Simulation summary

r2SCAN gives MnAg2Au (space group Pmm2) a volume of the unit cell (4 atoms) of 68.08 Å³. vdW-DF3-opt2 gives Ta2Se (space group P4/nmm) a volume of the unit cell of 112.8 Å³ and a number of formula units Z of 2. r²SCAN+D4 gives arsenic triselenide (space group P-3m1) a volume of the unit cell (5 atoms) of 117.0 Å³. PET-MAD-S 1.6+D3(BJ) (machine-learned potential) predicts that Sb2SSeI2 (space group Pmn21) has a volume of the unit cell of 372.2 Å³ and a number of atoms in the cell of 12. MEAM (force field) gives VPd7 (space group I4/mmm) a volume of the unit cell (16 atoms) of 233.5 Å³. rigid-ion Morse (force field) gives Sn3GeO8 (space group Immm) a volume of the unit cell of 271.4 Å³ and a number of formula units Z of 2. PBEsol predicts that NaBC (space group P-6m2) has a volume of the unit cell (Z = 1) of 28.42 Å³ and a volume per atom of 9.473 Å³. SCAN gives In2PAs (space group P3m1) a volume of the unit cell of 107.2 Å³ and a number of formula units Z of 1. r2SCAN gives τ-manganese aluminum a volume of the unit cell (2 atoms) of 27.78 Å³ and a volume per atom of 13.89 Å³. r²SCAN+U gives AcFeO3 (space group Imma) a volume of the unit cell (Z = 4) of 254.0 Å³. MACE-MPA-0+D3(BJ) (machine-learned potential) predicts that Li4InGa3Se8 (space group R3m) has a volume of the unit cell (hexagonal axes) of 1129 Å³ and a number of atoms in the cell of 48. r2SCAN predicts that Zr5GaSi3 (space group P63/mcm) has a volume of the unit cell of 333.2 Å³ and a number of formula units Z of 2.